Calculated properties

- SnCsIO<sub>6</sub> (P312): HSE06 hybrid DFT computed least direct gap 4.31 eV, computed band gap with spin-orbit coupling 4.17 eV, computed least direct gap with spin-orbit coupling 4.30 eV
- orthorhombic Ag2SO4 (Fddd), F on O's site: HSE06 hybrid DFT transition level above valence band (+1/-1) 2.01 eV, transition level below conduction band (+1/-1) 1.00 eV
- ordered W<sub>1.5</sub>Mo<sub>1.5</sub>Te<sub>4</sub> (R3), (01-12)-oriented surface: r²SCAN+rVV10 surface energy 0.58 J/m2
- Zr<sub>2</sub>CaSrO<sub>6</sub> (Cmmm): HSE06 hybrid DFT computed band gap 4.81 eV
- RuTiSr<sub>2</sub>O<sub>6</sub> (Fm-3m): r²SCAN+D3(BJ)-ATM (remark: doubtful) density of states within about 0.4 eV of the Fermi level 0.230 states/eV per atom
- Zn<sub>2</sub>AgAu<sub>2</sub>Sr (C2/m): HISS density of states within about 0.4 eV of the Fermi level 0.302 states/eV per atom
- NpCrRb<sub>2</sub>S<sub>4</sub> (P2/m): r²SCAN+rVV10 computed band gap with spin-orbit coupling 0.17 eV
- Pd8Au2Ge (C2/m): r2SCAN meta-GGA unscreened plasma energy of free electrons 3.41 eV, least unscreened plasma energy over polarisations 2.58 eV, plasmonic quality −ε1/ε2 at 633 nm 0.52, sunlight absorbed by an opaque piece 33 %, daylight through a 10 nm film 25 %, width of hyperbolic range 0.00 eV
- Ba3CaSi2 (Ibam), (110) surface, ending in half a plane of Ba over Ba, from the bulk band edges: HSE06 hybrid DFT surface ionization energy 2.04 eV
- SbBO<sub>6</sub>Te (P3): r²SCAN, static, by perturbation theory powder-averaged static d 7.43 pm/V, largest static d for like polarisations 9.81 pm/V
- Tl2Pb(TeO3)2 (R-3m): r²SCAN+rVV10 electron density of states mass 1.0 m_e, effective density of conduction states at 300 K 2.6e+19 per cm³, distance to the next conduction band 0.40 eV, hole mass 2.0 m_e, hole density of states mass 3.6 m_e, effective density of valence states at 300 K 1.7e+20 per cm³
- HfY<sub>6</sub>S<sub>8</sub> (Fm-3m): r2SCAN meta-GGA states at Fermi level with spin-orbit coupling 0.43 per eV per atom, cohesive energy with spin-orbit coupling 5.81 eV/atom
- IrFeV<sub>4</sub>Ta<sub>2</sub> (Pm): BLYP density of states within about 0.2 eV of the Fermi level 0.730 states/eV per atom
- Sn<sub>3</sub>Pd<sub>4</sub>MgLa<sub>2</sub> (P-4m2): r2SCAN meta-GGA plasma frequency 3.64 eV, rms Fermi velocity 4.78 ×10⁵ m/s, resistivity times mean free path 18.9 ×10⁻¹⁶ Ω m², lowest plasma frequency 2.89 eV, highest plasma frequency 3.96 eV, resistivity times mean free path along best axis 15.6 ×10⁻¹⁶ Ω m²
- glassy 47Al<sub>2</sub>O<sub>3</sub>–27La<sub>2</sub>O<sub>3</sub>–26.1SiO<sub>2</sub> (mol%): r²SCAN+rVV10 (remark: a learned potential made the glass) density 4.191 g/cm³, Young's modulus 96.753 GPa, mean coordination of the cations 5.148, mean bond length 2.095 Å, formation energy -3.379 eV/atom
- CuPt<sub>6</sub>Y (P4/mmm): r2SCAN meta-GGA bulk modulus 209 GPa